| compound | symmetry | functional | remark | result |
|---|---|---|---|---|
| C4H10Cl4HfSe2 | P21, no. 4 | r2SCAN+rVV10 | - | volume of the conventional unit cell 619.1 Å³; number of atoms in the cell 42; volume per atom 14.74 Å³ |
| FePd3 | Pmmm | PBE | - | volume of the conventional unit cell (Z = 1) 58.67 Å³ |
| Li2ScSbS4 | P2/m, no. 10 | TM | - | volume of the conventional unit cell (8 atoms) 148.8 Å³ |
| Ta4CSb2P | P-3m1 | HSE06 | - | volume of the conventional unit cell (8 atoms) 136.6 Å³ |
| ZrCd3 | Pm-3m, no. 221 | r²SCAN | - | volume of the conventional unit cell 84.40 Å³; number of atoms in the cell 4; volume per atom 21.10 Å³ |
| V3ZnC | Cmcm | r²SCAN | - | volume of the conventional unit cell 238.8 Å³; number of atoms in the cell 20 |
| Sr2N2Cl | C2/c, no. 15 | r2SCAN+D3(BJ)-ATM | - | volume of the conventional unit cell 392.5 Å³; number of atoms in the cell 20 |
| B2 NiMn | Pm-3m | revPBE | - | volume of the conventional unit cell 25.57 Å³; number of atoms in the cell 2 |
| InGa2Se4 | P-42m | BEEF-vdW | - | volume of the conventional unit cell (7 atoms) 205.8 Å³ |
| Pr2BiTe | I41/amd | r2SCAN+rVV10 | - | volume of the conventional unit cell 539.5 Å³; number of formula units Z 4 |
| K5CoO2S | P4/mmm, no. 123 | r2SCAN+rVV10 | - | volume of the conventional unit cell 233.5 Å³; number of atoms in the cell 9 |
| KGaSe2 | I-42d, no. 122 | PET-OMAD-S (machine-learned potential) | - | volume of the conventional unit cell (Z = 4) 453.2 Å³ |
| IrRhCu6 | P-6m2, no. 187 | LDA | - | volume of the conventional unit cell (Z = 1) 93.29 Å³ |
| LaBi2O4Cl | P4/mmm | r2SCANh | - | volume of the conventional unit cell (Z = 1) 142.1 Å³ |
| BeCu2ZrS4 | Fmm2 | PBEsol | - | volume of the conventional unit cell (32 atoms) 571.5 Å³ |
| Sc2Sb2SeTe5 | Cm, no. 8 | PET-OMAD-S (machine-learned potential) | - | volume of the conventional unit cell 592.4 Å³; number of formula units Z 2 |
| C12H7NO3 | P-1 | r2SCAN+D3(BJ) | - | volume of the conventional unit cell 444.1 Å³; number of formula units Z 2 |
| InGa3N3As | P3m1, no. 156 | SevenNet-l3i5 (machine-learned potential) | - | volume of the conventional unit cell 121.7 Å³; number of formula units Z 1 |
| BiSBr | Pnma | HSE06+D3 | - | volume of the conventional unit cell (Z = 4) 310.1 Å³; volume per atom 25.84 Å³ |
| NaAgH2O2 | Pma2 | SevenNet-0 (machine-learned potential) | doubtful: it relaxed to a cell whose proportions differ from the given one's by over 8% | volume of the conventional unit cell (Z = 2) 145.4 Å³; volume per atom 12.12 Å³ |
| GaAl2PAs2 | P3m1 | PBEsol | - | volume of the conventional unit cell 131.9 Å³; number of atoms in the cell 6 |
| Ag2ZrSe2S | C2/m | r²SCAN | - | volume of the conventional unit cell 564.2 Å³; number of atoms in the cell 24; volume per atom 23.51 Å³ |
| BaSn2Bi3 | Pmmn | r2SCAN+rVV10 | - | volume of the conventional unit cell 413.9 Å³; number of atoms in the cell 12; volume per atom 34.49 Å³ |
| SrMg3Ir | Pm-3m, no. 221 | r²SCAN | - | volume of the conventional unit cell 129.6 Å³; number of atoms in the cell 5 |
| RbNbCl6 | R-3, no. 148 | r2SCAN+rVV10 | - | volume of the conventional unit cell (hexagonal axes, Z = 3) 642.5 Å³ |
| NiO | Fm-3m, no. 225 | LDA | - | volume of the conventional unit cell (8 atoms) 66.96 Å³; volume per atom 8.370 Å³ |
| Rb3HCl2 | P-3m1 | GAM | - | volume of the conventional unit cell (6 atoms) 203.7 Å³ |
| cubic HgTe | F-43m, no. 216 | vdW-DF3-opt1 | - | volume of the conventional unit cell (Z = 4) 282.6 Å³ |
| ZrNbNi6 | P-6m2, no. 187 | PBEsol | - | volume of the conventional unit cell 97.92 Å³; number of formula units Z 1 |
| Mg3CdO4 | P3m1 | PBEsol | - | volume of the conventional unit cell (8 atoms) 103.5 Å³; volume per atom 12.93 Å³ |
| ZrCuPb | P63/mmc, no. 194 | PW91 | - | volume of the conventional unit cell 120.3 Å³; number of atoms in the cell 6 |
| MgZrRuRh | P-42m, no. 111 | r²SCAN | - | volume of the conventional unit cell 257.2 Å³; number of formula units Z 4 |